DFT results

ordered In0.4Ga0.6N [R3m] was studied in BLYP, where its directionally averaged hole effective mass (harmonic mean) equals 0.215 mₑ. Within mBJ, brannerite-type ZnV2O6 (uniaxial strain ε = +2% along [001]) is found to have a directionally averaged hole effective mass (harmonic mean) of 1.637 mₑ. Within PBEsol, Mg2ZrO4 [Imma] (remark: doubtful) is found to have a directionally averaged hole effective mass (harmonic mean) of 1.780 mₑ. Within mTASK, C8H6N2S6 [P21/c] (at 0.5 GPa) is found to have a directionally averaged hole effective mass (harmonic mean) of 1.204 mₑ. Mg2Pb3Se3S2 [Imm2] ([100] axis strained by +1.5%, remaining dimensions unchanged) was studied in r²SCAN, where its directionally averaged hole effective mass (harmonic mean) equals 0.296 mₑ, its total energy per atom referenced to zero strain equals 1.680 meV atom⁻¹ and its σ (uniaxial, tension positive) equals 1.471 GPa. ordered Ge0.5Si0.5O2 [P2_1/c] was studied in WC, where its directionally averaged hole effective mass (harmonic mean) equals 1.253 mₑ. Within r²SCAN, PbSn2S2Se [Cmc2_1] is found to have a directionally averaged hole effective mass (harmonic mean) of 0.366 mₑ. Within r2SCAN+D4, K3RbAg2Sb2 [Pm] is found to have a directionally averaged hole effective mass (harmonic mean) of 1.683 mₑ. Within r²SCAN, Li4In2Al2Se3S5 [P1] (-0.5% biaxial strain in the (100) plane) (remark: doubtful) is found to have a directionally averaged hole effective mass (harmonic mean) of 0.682 mₑ. Within PBEsol, Al2TeS2 [Cc] is found to have a directionally averaged hole effective mass (harmonic mean) of 0.690 mₑ, a G_VRH of 21.93 GPa, a VRH Young's modulus of 54.98 GPa, a maximum phonon frequency at Γ (simulation cell) of 405.0 cm⁻¹, an energy relative to the composition-weighted average of Al2Te3 and Al2S3 in their Cc forms of 38.26 meV atom⁻¹ and a Hill-averaged Poisson ratio of 0.254. NaCa2AsO [P4/mmm] was studied in r²SCAN, where its directionally averaged hole effective mass (harmonic mean) equals 0.237 mₑ. Rb2TiBr4I2 [C2/m] was studied in mTASK (remark: doubtful), where its directionally averaged hole effective mass (harmonic mean) equals 1.389 mₑ. Within PBEsol, Sc6WO12 [R-3] ([1-100] axis strained by +2%, remaining dimensions unchanged) (remark: doubtful) is found to have a directionally averaged hole effective mass (harmonic mean) of 1.048 mₑ. Within LDA, CH4N2Te [P21212] (at 0.5 GPa) is found to have a directionally averaged hole effective mass (harmonic mean) of 0.668 mₑ. Within PBEsol, NbIrSi [F-43m] is found to have a directionally averaged hole effective mass (harmonic mean) of 0.372 mₑ, a G_VRH of 87.11 GPa, a VRH Young's modulus of 230.7 GPa, an elastic stiffness constant C11 of 306.2 GPa and an elastic stiffness constant C12 of 175.3 GPa. Fr2CsK3Cl6 [C2/m] was studied in PBEsol (remark: doubtful), where its directionally averaged hole effective mass (harmonic mean) equals 1.588 mₑ.